Calculated properties

Ag₂ZnIn₂S₅ (space group C222₁), temperature: 300 | Boltzmann equation in r2SCAN | average lattice thermal conductivity at room temperature from the Boltzmann transport equation with r2SCAN: 1.02 W/mK | lattice contribution to the thermal conductivity along the least conducting axis at room temperature, calculated by solving the BTE with the r²SCAN functional: 0.93 W/mK | max/min LTC anisotropy at room temperature (DFT-r2SCAN + BTE): 1.19 | average frequency-normalised phonon linewidth at room temperature (Boltzmann transport, r2SCAN): 2.65 % | wave-like tunneling fraction of the lattice thermal conductivity at room temperature from the Boltzmann transport equation with r2SCAN: 15.07 %
film of trigonal germanium dioxide (101̄0) on 1:2 ordered perovskite barium magnesium niobate (0001) | r2SCAN+rVV10 | shortest film–substrate distance: 1.77 Å | interface dipole Δ: 4.05 eV
CsScS₂ (space group P6₃/mmc), at 1.5 GPa | DD-RSH-CAM | computed direct band gap: 4.192 eV
BaAgSeI (space group R3̄m) | r2SCAN+rVV10 | effective mass of holes in the a–b plane: 1.7 m0 | mh* along c: 2.3 m0
Na₂GeS₃ (space group P2₁/c) | r²SCAN | mean longitudinal optical phonon energy: 28 meV
HfGe2 (space group Cmcm) | mTASK | N(E) within ~0.2 eV of EF: 0.241 states/eV per atom
ThRhSn (space group P6̄2m) | PBEsol+SOC | energy below which phonons contribute half of the electrical resistivity at 77 K: 9.7 meV
Ba₆Au₃Ge (space group P2₁/m) | r²SCAN | volume magnetization μ0M: 0.011 T | spin polarisation at the Fermi level: -1 %
iron(III) tantalate (space group Cmm2) | r2SCAN+U | average QTAIM atomic volume of Fe: 7.6 Å^3 | average QTAIM atomic volume of Ta: 9.0 Å^3 | average QTAIM atomic volume of O: 12.6 Å^3
Mg₃NbFeCo (space group F4̄3m) | r²SCAN | largest site-resolved magnetic moment: 2.62 Bohr magnetons | volume magnetization μ0M: 0.11 T | absolute DOS spin polarization at EF: 9 % | magnetic energy difference ΔE = E_other − EFM (lowest-energy other order): -47 meV per magnetic atom
Ge₂Si (space group P3̄m1), (0001) biaxial strain, ε = +1.5% | Tersoff (force field) | total energy per atom referenced to zero strain: 5.797 meV atom⁻¹ | mean biaxial stress (tension positive): 2.786 GPa
BaGe₂P₂ (space group P4₂mc), hydrogen at an interstitial site | r2SCAN with HSE06 band edges | (+1/−1) charge transition level above the VBM: 0.94 eV | (+1/−1) charge transition level below the CBM: 0.32 eV
V₃SCl₇ (space group Cm) | r2SCAN+U+rVV10 | E_above_hull: 29 meV atom⁻¹ | mass density: 2.98 g/cm³
NaVBr₄ (space group P1̄) | r2SCAN+U+rVV10 | average QTAIM atomic volume of Na: 9.1 Å^3 | average QTAIM atomic volume of V: 10.5 Å^3 | average QTAIM atomic volume of Br: 36.0 Å^3
C4H5N3O4S (space group P21/c) | HSE06 | computed VBM–CBM gap: 4.13 eV
Sr₃CaMn₂FeO₁₀ (space group I4mm) | r2SCAN+U | bare plasma frequency ωpl: 1.41 eV | Fermi-surface rms average of vF: 2.55 ×10⁵ m/s | ρλ: 82.2 ×10⁻¹⁶ Ω m² | ħω_p,min: 0.42 eV | highest plasma frequency ωp in any direction: 1.70 eV | ρλ along the most favorable axis: 57.6 ×10⁻¹⁶ Ω m²
MnRuIrAl (space group F4̄3m) | r²SCAN | bare plasma frequency ωpl: 3.84 eV | Fermi-surface rms average of vF: 3.91 ×10⁵ m/s | ρλ: 13.8 ×10⁻¹⁶ Ω m²
Al₂In (space group C2/m) | PET-OMat-S (machine-learned potential) | volume per atom: 20.6 Å3/atom
TiLi (space group P4/nmm) | PET-MAD-S 1.6 (machine-learned potential) | wavenumber of the lowest-lying optical phonon at the Brillouin zone centre (negative if imaginary): 152.6 cm-1
AuCu3-type uranium trialuminide | r²SCAN | average energy of a set of vacancies: 2.18 eV
ordered Hf₂Zr₀.₅Ti₀.₅N (space group Cmmm), superlattice with 2/2 periodicity | HSE06 | E_form: -0.91 eV/atom
Y₂MoCrSi₂C (space group Cm) | r²SCAN | second-order elastic constant C11: 231 GPa | second-order elastic constant C12: 80.4 GPa | second-order elastic constant C13: 65.2 GPa | second-order elastic constant C22: 188 GPa | second-order elastic constant C23: 90.4 GPa | second-order elastic constant C33: 239 GPa
Pb₂CaNBi (space group P4/mmm) | PET-OMat-S (machine-learned potential) (remark: without LO-TO splitting) | highest Γ-point phonon frequency: 365 cm-1
Na₂LiNpBr₆ (space group R3) | r2SCAN+rVV10 | volume magnetization μ0M: 0.16 T